Calculated properties

* Sr2MgBi2 [Cmc21]: r2SCAN unit cell volume 718.6 Å³, number of atoms in the cell 20, volume per atom 35.93 Å³
* TiV3B4 [Cm]: r2SCAN unit cell volume (16 atoms) 149.6 Å³
* MnPtAu2 [I4/mmm]: PBE unit cell volume 131.8 Å³, number of formula units Z 2
* ordered Zn0.25Hg0.75Te [Amm2]: HISS unit cell volume 557.9 Å³, number of atoms in the cell 16, volume per atom 34.87 Å³
* ZrRuIr2 [P4/mmm]: PBEsol unit cell volume (4 atoms) 60.35 Å³
* AuCaBi [F-43m]: PBEsol unit cell volume (12 atoms) 320.9 Å³
* Ba2SrAlO [P4/mmm]: r2SCAN unit cell volume 155.4 Å³, number of formula units Z 1, volume per atom 31.07 Å³
* Al3O4F [Cmcm]: PBE0 unit cell volume 324.5 Å³, number of atoms in the cell 32, volume per atom 10.14 Å³